{"formula": "AgGaP2S6", "sg": "C2", "xc": "r2SCAN+rVV10", "magnetic moment [μB per formula unit]": 0.00}